DFT results

K2In2BiSb (Cm) | r2SCAN+rVV10 | shear modulus: 14 GPa | Young's modulus E: 36 GPa